YTiAl in P4/nmm, on the lattice of YHfAl | PBEsol+DMFT | γ: 11.319 mJ/(mol K²)